Calculated properties

Compound  Space group  System  observed  Theory  Remark  Result
crystalline IrNi on amorphous ZrO2 with 7 O/nm² between them  -  -  -  r2SCAN with HSE06 band edges  a learned potential made the glass; doubtful  hole barrier 2.263 eV
KNdS2  R-3m  chlorine substituting for sulfur, optimal growth conditions for forming the defect  -  r2SCAN+rVV10 with HSE06 band edges  -  formation energy with Fermi level in mid gap -0.42 eV
Ca2Rh3IrSn4  P-4m2  -  -  r²SCAN  -  calculated band gap 0.00 eV
antifluorite Li2Te  Fm-3m  -  formation enthalpy = -355.64 kJ/mol (298.15 K)  HSE06  -  energy of formation -1.17 eV per atom